First-principles data

## BaCu2Zn intermetallic (R-3m)
DFT (r2SCAN) results
field gradient Vzz (Ba): -13.3 ×10²¹ V/m²
field gradient's asymmetry (Ba): 0.00
quadrupole coupling size (Ba): 75.9 MHz
highest NQR line (Ba): 38.0 MHz
field gradient Vzz (Cu): 6.87 ×10²¹ V/m²
field gradient's asymmetry (Cu): 0.00

## ThV2O7·2H2O (P-1)
DFT (r2SCAN) results
field gradient Vzz (Th): -26.5 ×10²¹ V/m²
field gradient's asymmetry (Th): 0.69
quadrupole coupling size (Th): 1996 MHz
highest NQR line (Th): 556 MHz

## erbium nickel boride (Er3Ni13B2) (P6/mmm)
DFT (r2SCAN) results
field gradient Vzz (B): -0.67 ×10²¹ V/m²
field gradient's asymmetry (B): 0.00
quadrupole coupling size (B): 0.655 MHz
highest NQR line (B): 0.328 MHz

## BaCaAsH (P63mc)
r2SCAN+rVV10 results
field gradient Vzz (H): 0.11 ×10²¹ V/m²
field gradient's asymmetry (H): 0.00
quadrupole coupling size (H): 0.0076 MHz
highest NQR line (H): 0.0057 MHz

## lanthanum cobalt tin carbide (La2Co2SnC) (Immm)
DFT (r2SCAN) results
field gradient Vzz (La): 10.2 ×10²¹ V/m²
field gradient's asymmetry (La): 0.33
quadrupole coupling size (La): 50.7 MHz
highest NQR line (La): 10.7 MHz
field gradient Vzz (Co): 1.56 ×10²¹ V/m²
field gradient's asymmetry (Co): 0.91

## Co2Fe3Ti(PO4)6 (R3)
r2SCAN+U results
field gradient Vzz (Ti): 0.83 ×10²¹ V/m²
field gradient's asymmetry (Ti): 0.31
quadrupole coupling size (Ti): 4.98 MHz
highest NQR line (Ti): 1.06 MHz

## C8H14K2O12 (P21/c)
r2SCAN+rVV10 results
field gradient Vzz (K): -1.52 ×10²¹ V/m²
field gradient's asymmetry (K): 0.35
quadrupole coupling size (K): 2.21 MHz
highest NQR line (K): 1.13 MHz

## NH4ZrF5·H2O (P21/c)
r2SCAN+rVV10 results
field gradient Vzz (N): 0.71 ×10²¹ V/m²
field gradient's asymmetry (N): 0.61
quadrupole coupling size (N): 0.349 MHz
highest NQR line (N): 0.315 MHz
field gradient Vzz (Zr): -8.49 ×10²¹ V/m²
field gradient's asymmetry (Zr): 0.41

## zirconium nickel phosphide (ZrNi5P2) (Immm)
DFT (r2SCAN) results
field gradient Vzz (Zr): -2.52 ×10²¹ V/m²
field gradient's asymmetry (Zr): 0.93
quadrupole coupling size (Zr): 10.7 MHz
highest NQR line (Zr): 2.87 MHz
field gradient Vzz (P): 1.97 ×10²¹ V/m²
field gradient's asymmetry (P): 0.09

## lanthanum zirconium sulfide (LaZrS3) (Cmcm)
DFT (r2SCAN) results
field gradient Vzz (La): -4.95 ×10²¹ V/m²
field gradient's asymmetry (La): 0.43
quadrupole coupling size (La): 24.7 MHz
highest NQR line (La): 5.19 MHz
field gradient Vzz (Zr): -2.73 ×10²¹ V/m²
field gradient's asymmetry (Zr): 0.38

## iron tantalum niobium selenide (FeTaNb2Se10) (Pm)
r2SCAN+rVV10 results
field gradient Vzz (Fe): -6.58 ×10²¹ V/m²
field gradient's asymmetry (Fe): 0.49
field gradient Vzz (Ta): -11.2 ×10²¹ V/m²
field gradient's asymmetry (Ta): 0.40
quadrupole coupling size (Ta): 858 MHz
highest NQR line (Ta): 181 MHz

## C5H11NO2 (P21/c)
r2SCAN+rVV10 results
field gradient Vzz (N): -7.79 ×10²¹ V/m²
field gradient's asymmetry (N): 0.33
quadrupole coupling size (N): 3.85 MHz
highest NQR line (N): 3.21 MHz

## bismuth iron protactinium oxide (BiFe2PaO8) (I-4m2)
r2SCAN+U results
field gradient Vzz (Bi): 30.7 ×10²¹ V/m²
field gradient's asymmetry (Bi): 0.00
quadrupole coupling size (Bi): 313 MHz
highest NQR line (Bi): 52.2 MHz

## Ge2AsTe3 (Immm)
r2SCAN+rVV10 results
field gradient Vzz (Ge): 1.85 ×10²¹ V/m²
field gradient's asymmetry (Ge): 0.02
quadrupole coupling size (Ge): 8.76 MHz
highest NQR line (Ge): 1.46 MHz
field gradient Vzz (As): -5.53 ×10²¹ V/m²
field gradient's asymmetry (As): 0.06

## rubidium telluride (RbTe6) (C2/c)
r2SCAN+rVV10 results
field gradient Vzz (Rb): -1.90 ×10²¹ V/m²
field gradient's asymmetry (Rb): 0.44
quadrupole coupling size (Rb): 6.13 MHz
highest NQR line (Rb): 3.16 MHz

## Sr3Ag4Sn4 (Immm)
DFT (r2SCAN) results
field gradient Vzz (Ag): -3.19 ×10²¹ V/m²
field gradient's asymmetry (Ag): 0.71

## C8H8HoNO9 (P-1)
r2SCAN+rVV10 results
field gradient Vzz (N): 1.92 ×10²¹ V/m²
field gradient's asymmetry (N): 0.84
quadrupole coupling size (N): 0.949 MHz
highest NQR line (N): 0.911 MHz

## Ti4CoGa3 intermetallic (P4/mmm)
DFT (r2SCAN) results
field gradient Vzz (Co): 0.58 ×10²¹ V/m²
field gradient's asymmetry (Co): 0.00
quadrupole coupling size (Co): 5.90 MHz
highest NQR line (Co): 1.26 MHz

## CaMg6Zr intermetallic (P4/mmm)
DFT (r2SCAN) results
field gradient Vzz (Ca): -0.65 ×10²¹ V/m²
field gradient's asymmetry (Ca): 0.00
quadrupole coupling size (Ca): 0.643 MHz
highest NQR line (Ca): 0.138 MHz
field gradient Vzz (Zr): 1.70 ×10²¹ V/m²
field gradient's asymmetry (Zr): 0.00

## CsGd2CuSeS3 (Cmcm)
r2SCAN+rVV10 results
field gradient Vzz (Cs): 5.13 ×10²¹ V/m²
field gradient's asymmetry (Cs): 0.77
quadrupole coupling size (Cs): 0.426 MHz
highest NQR line (Cs): 0.085 MHz
field gradient Vzz (Gd): 3.61 ×10²¹ V/m²
field gradient's asymmetry (Gd): 0.62

## barium aluminum phosphide (Ba3AlP3) (Cmce)
r2SCAN+rVV10 results
field gradient Vzz (Al): 0.50 ×10²¹ V/m²
field gradient's asymmetry (Al): 0.37
quadrupole coupling size (Al): 1.77 MHz
highest NQR line (Al): 0.518 MHz

## cerium chromium sulfide (CeCrS3) (Pnma)
DFT (r2SCAN) results
field gradient Vzz (Cr): -2.48 ×10²¹ V/m²
field gradient's asymmetry (Cr): 0.54
quadrupole coupling size (Cr): 8.99 MHz
highest NQR line (Cr): 4.71 MHz

## YCu2Sn2 intermetallic (P4/nmm)
DFT (r2SCAN) results
field gradient Vzz (Y): 3.07 ×10²¹ V/m²
field gradient's asymmetry (Y): 0.00

## bismuth copper sulfide (BiCu2S3) (Fdd2)
DFT (r2SCAN) results
field gradient Vzz (Bi): -14.5 ×10²¹ V/m²
field gradient's asymmetry (Bi): 0.65
quadrupole coupling size (Bi): 148 MHz
highest NQR line (Bi): 23.8 MHz